DFT results

tetragonal AgPtPdFe [P4mm] / DFT-r2SCAN / iron 3d occupation number per atom: 6.4 / barycentre of the filled part of the Fe 3d band referenced to the Fermi energy: -3.93 eV / palladium 4d occupation number per atom: 9.4 / barycentre of the filled part of the Pd 4d band referenced to the Fermi energy: -2.95 eV / platinum 5d occupation number per atom: 9.1 / barycentre of the filled part of the Pt 5d band referenced to the Fermi energy: -3.33 eV
tetragonal AlZnIr₂Co₂Hf₂ [P-4m2] / DFT-r2SCAN / hafnium 5d occupation number per atom: 3.2 / barycentre of the filled part of the Hf 5d band referenced to the Fermi energy: -2.99 eV / cobalt 3d occupation number per atom: 7.9 / barycentre of the filled part of the Co 3d band referenced to the Fermi energy: -1.85 eV / iridium 5d occupation number per atom: 8.1 / barycentre of the filled part of the Ir 5d band referenced to the Fermi energy: -3.13 eV
hexagonal GaInMn₄C₂ [P-6m2] / DFT-r2SCAN / gallium 4s occupation number per atom: 1.2 / barycentre of the filled part of the Ga 4s band referenced to the Fermi energy: -6.84 eV / gallium 4p occupation number per atom: 2.3 / barycentre of the filled part of the Ga 4p band referenced to the Fermi energy: -3.80 eV / carbon 2p occupation number per atom: 3.4 / barycentre of the filled part of the C 2p band referenced to the Fermi energy: -5.44 eV
monoclinic ZnAuAg₆Ba₂ [C2/m] / DFT-r2SCAN / barium 5p occupation number per atom: 6.0 / barycentre of the filled part of the Ba 5p band referenced to the Fermi energy: -14.33 eV / silver 4d occupation number per atom: 9.9 / barycentre of the filled part of the Ag 4d band referenced to the Fermi energy: -4.99 eV / gold 5d occupation number per atom: 9.8 / barycentre of the filled part of the Au 5d band referenced to the Fermi energy: -4.40 eV
Ta2PdPt9 [P4/mmm] / DFT-r2SCAN / tantalum 5d occupation number per atom: 3.8 / barycentre of the filled part of the Ta 5d band referenced to the Fermi energy: -4.20 eV / palladium 4d occupation number per atom: 9.3 / barycentre of the filled part of the Pd 4d band referenced to the Fermi energy: -2.38 eV / platinum 5d occupation number per atom: 8.9 / barycentre of the filled part of the Pt 5d band referenced to the Fermi energy: -3.84 eV
monoclinic VZnP₂O₇ [P2₁/c] / r2SCAN+U / zinc 3d occupation number per atom: 10 / Zn 3d-band center vs. VBM (occupied states): -6.75 eV / vanadium 3d occupation number per atom: 3.4 / V 3d-band center vs. VBM (occupied states): -0.68 eV / phosphorus 3p occupation number per atom: 1.0 / P 3p-band center vs. VBM (occupied states): -8.00 eV
orthorhombic CdKSb [Pnma] / r2SCAN+rVV10 / antimony 5p occupation number per atom: 4.6 / Sb 5p-band center vs. VBM (occupied states): -1.91 eV
cubic PdNiMgY [F-43m] / DFT-r2SCAN / yttrium 4d occupation number per atom: 2.3 / barycentre of the filled part of the Y 4d band referenced to the Fermi energy: -2.43 eV / nickel 3d occupation number per atom: 9.0 / barycentre of the filled part of the Ni 3d band referenced to the Fermi energy: -1.52 eV / palladium 4d occupation number per atom: 9.4 / barycentre of the filled part of the Pd 4d band referenced to the Fermi energy: -3.43 eV
monoclinic VSc₂K₃Se₆ [C2/m] / r2SCAN+rVV10 / potassium 3p occupation number per atom: 6.0 / K 3p-band center vs. VBM (occupied states): -13.76 eV / scandium 3d occupation number per atom: 1.6 / vanadium 3d occupation number per atom: 3.5 / V 3d-band center vs. VBM (occupied states): -1.37 eV / selenium 4p occupation number per atom: 4.9
orthorhombic Ga₄Ir₃Ru [Pmmm] / DFT-r2SCAN / gallium 4p occupation number per atom: 2.1 / barycentre of the filled part of the Ga 4p band referenced to the Fermi energy: -5.09 eV
orthorhombic NiSr₄ [Cmce] / r2SCAN+rVV10 / nickel 3d occupation number per atom: 9.2 / barycentre of the filled part of the Ni 3d band referenced to the Fermi energy: -1.45 eV
triclinic C₈H₁₆CuN₈Ni [P-1] / r2SCAN+rVV10 / copper 3d occupation number per atom: 9.3 / Cu 3d-band center vs. VBM (occupied states): -2.21 eV / nickel 3d occupation number per atom: 8.6 / Ni 3d-band center vs. VBM (occupied states): -2.04 eV / carbon 2p occupation number per atom: 2.7 / C 2p-band center vs. VBM (occupied states): -5.21 eV